Computed values

Formula; Symmetry; Theory; Result
CsSbSe₂; P2₁/c; SCAN; "unit-cell volume 583.5 Å³; number of atoms in the cell 16"
cubic BaTiO3; Pm-3m; PET-OMAD-S (machine-learned potential); conventional cell volume (5 atoms) 62.78 Å³
InNbO₄; Pban; SevenNet-l3i5 (machine-learned potential); cell volume V (Z = 2) 145.0 Å³
TaRu₂Al; P4/mmm; AM05; conventional cell volume (4 atoms) 57.25 Å³